Simulation summary

We ran r2SCAN+rVV10 on TlCmS2 (R-3m, rhombohedral) and found that its electron DOS effective mass is 1.9 m0, its effective DOS N_c (T = 300 K) is 6.7e+19 per cm³, its energy difference from the first conduction band to the next with the same spin is 0.16 eV, its m_h* is 0.46 m0, its hole DOS mass m_dh is 0.49 m0 and its N_V (300 K) is 8.7e+18 per cm³.

We ran DFT (r2SCAN) on BaGa2O4 (Cmc2_1, orthorhombic) and found that its electron DOS effective mass is 0.38 m0, its effective DOS N_c (T = 300 K) is 5.8e+18 per cm³, its energy distance from the lowest conduction band to the next is 1.95 eV, its m_h* is 23 m0, its hole DOS mass m_dh is 22 m0 and its N_V (300 K) is 2.6e+21 per cm³.

We ran r2SCAN+rVV10 on CsSrPS4 (P21/m) and found that its electron DOS effective mass is 0.72 m0, its effective DOS N_c (T = 300 K) is 1.5e+19 per cm³, its energy distance from the lowest conduction band to the next is 0.39 eV, its m_h* is 1.5 m0, its hole DOS mass m_dh is 3.6 m0 and its N_V (300 K) is 1.7e+20 per cm³.

We ran DFT (r2SCAN) on TlCuIF2 (P2_1/m, monoclinic) and found that its electron DOS effective mass is 1.9 m0, its effective DOS N_c (T = 300 K) is 6.8e+19 per cm³, its energy difference from the first conduction band to the next with the same spin is 0.00 eV, its energy of the opposite-spin conduction band minimum above the CBM is 3.22 eV, its m_h* is 1.0 m0 and its hole DOS mass m_dh is 1.3 m0.

We ran r2SCAN+rVV10 on CsMg4BiSb2 (P4/mmm) and found that its electron DOS effective mass is 0.36 m0, its effective DOS N_c (T = 300 K) is 5.4e+18 per cm³, its energy distance from the lowest conduction band to the next is 1.11 eV, its m_h* is 0.90 m0, its hole DOS mass m_dh is 2.1 m0 and its N_V (300 K) is 7.8e+19 per cm³.

We ran r2SCAN+U on RbCeZn2Br8 (R-3, rhombohedral) and found that its electron DOS effective mass is 25 m0, its effective DOS N_c (T = 300 K) is 3.2e+21 per cm³, its energy difference from the first conduction band to the next with the same spin is 0.00 eV, its energy of the opposite-spin conduction band minimum above the CBM is 0.85 eV, its hole DOS mass m_dh is 21 m0 and its N_V (300 K) is 2.3e+21 per cm³.

We ran r2SCAN+rVV10 on K2AgGeBr5 (Cmc2_1, orthorhombic) and found that its electron DOS effective mass is 1.9 m0, its effective DOS N_c (T = 300 K) is 6.6e+19 per cm³, its energy distance from the lowest conduction band to the next is 0.07 eV, its m_h* is 2.0 m0, its hole DOS mass m_dh is 3.1 m0 and its N_V (300 K) is 1.4e+20 per cm³.

We ran r2SCAN+rVV10 on CsRb3Ag2Sb2 (Pm, monoclinic) and found that its electron DOS effective mass is 0.43 m0, its effective DOS N_c (T = 300 K) is 7e+18 per cm³, its energy distance from the lowest conduction band to the next is 0.31 eV, its m_h* is 3.7 m0, its hole DOS mass m_dh is 7.1 m0 and its N_V (300 K) is 4.7e+20 per cm³.